First-principles data

Within r2SCAN, Zr2Zn3Al [R-3m] is found to have a unit-cell volume (hexagonal axes) of 302.4 Å³ and a number of formula units Z of 3.